{"formula": "Ge5SeS4", "sg": "C2/m", "xc": "r2SCAN+rVV10", "volume of the unit cell [Å³]": 398.2, "number of formula units Z": 2}
{"formula": "CaMgSiO4 olivine", "xc": "hybrid DFT (HSE06)", "volume of the unit cell (Z = 4) [Å³]": 341.3, "volume per atom [Å³]": 12.19}
{"formula": "monoclinic LiCuFeF6", "sg": "C2, #5", "xc": "r2SCAN+U", "volume of the unit cell [Å³]": 190.6, "number of formula units Z": 2}
{"formula": "tetragonal MnRh5Pt2", "sg": "I4/mmm, #139", "xc": "DFT (r2SCAN)", "volume of the unit cell (16 atoms) [Å³]": 225.4}